Calculated properties

* RbAl(SeO<sub>4</sub>)<sub>2</sub> [No. 164]: DFT (r2SCAN) electron effective mass 0.52 m0
* Rb<sub>3</sub>ThPu<sub>2</sub>S<sub>6</sub> [No. 12]: r2SCAN+rVV10 formation energy per atom -2.0 eV/atom
* MgLu<sub>2</sub>SiSe<sub>6</sub> [No. 148]: DFT (r2SCAN) formation energy per atom -1.3 eV/atom
* ScHf<sub>3</sub>N<sub>4</sub> [No. 65]: DFT (r2SCAN) transparency bandwidth above the lowest plasmon energy 0.15 eV, bandwidth of hyperbolic dispersion 0.00 eV, CIELAB chroma C*<sub>ab</sub> 16, CIELAB L* 97, redness (a*) -6, b* 15